- CoRuAlGe (space group F4̄3m, cubic): r²SCAN log-log slope of magnetic moment versus volume 3.75, bulk modulus (K) 201 GPa
- CuMgF₄ (space group I4/mcm, tetragonal): r2SCAN+U NN Cu–F separation 1.90 Å, NN Mg–F separation 2.15 Å
- Rh4Zn3Sn (space group P4/mmm): Ziman's formula (on r2SCAN's electron-phonon coupling, with PBEsol's spin-orbit correction) (1/ρ)(dρ/dT) of the phonon-limited resistivity at 300 K in r2SCAN with any SOC correction 0.358 % per K
- Ca₃AgIn₃ (space group C2/m, monoclinic): r²SCAN NN Ag–In separation 2.78 Å, distance between nearest indium atoms 2.99 Å, NN Ca–Ag separation 3.20 Å, NN Ca–In separation 3.27 Å
- ScCo₃C (space group Pm3̄m, cubic): r²SCAN scandium 3d density of states at the Fermi energy per eV per scandium atom 0.23, cobalt 3d density of states at the Fermi energy per eV per cobalt atom 0.49, carbon 2p density of states at the Fermi energy per eV per carbon atom 0.29
- Sc2Pd2Ge3 (space group Cmcm): r²SCAN volume per atom 17.6 A^3/atom
- TlPdH₂Cl₈ (space group P1̄, triclinic): r2SCAN+rVV10 electric field gradient V_zz at Tl -20.6 ×10²¹ V/m², (V_xx − V_yy)/V_zz at the Tl site 0.90, electric field gradient V_zz at H 1.04 ×10²¹ V/m², (V_xx − V_yy)/V_zz at the H site 0.15, abs(C_Q) for H 0.072 MHz, H NQR frequency ν_NQR (highest line) 0.056 MHz
- GaPTeSe₃ (space group P1, triclinic): r2SCAN+rVV10 and r2SCAN (remark: signs depend on the cell's orientation) piezoelectric charge coefficient d11 4.5 pC/N, piezoelectric charge coefficient d12 0.4 pC/N, piezoelectric charge coefficient d13 -3.6 pC/N, piezoelectric charge coefficient d14 4.4 pC/N, piezoelectric charge coefficient d15 4.9 pC/N, piezoelectric charge coefficient d16 -0.7 pC/N